Computed values

cubic antiperovskite Ca₃GeO (No. 221), temperature: 300, bands: hse06, doping: 20 | r²SCAN's bands fitted to HSE06's (with spin-orbit coupling) | band gap of the bands used, in HSE06 with spin-orbit coupling, negative for an overlap: 0.42 eV
Bi₂SbS₃ (No. 164), temperature: 300, bands: hse06, doping: 20 | r²SCAN's bands fitted to HSE06's (with spin-orbit coupling) | band gap of the bands used, in HSE06 with spin-orbit coupling, negative for an overlap: -0.08 eV
platinum diarsenide (No. 205), temperature: 600, bands: hse06, doping: 21 | r²SCAN's bands fitted to HSE06's (with spin-orbit coupling) | band gap of the bands used, in HSE06 with spin-orbit coupling, negative for an overlap: 0.72 eV
FeZrTe (No. 216), temperature: 600, bands: hse06, doping: 21 | r²SCAN's bands fitted to HSE06's (with spin-orbit coupling) | band gap of the bands used, in HSE06 with spin-orbit coupling, negative for an overlap: 1.84 eV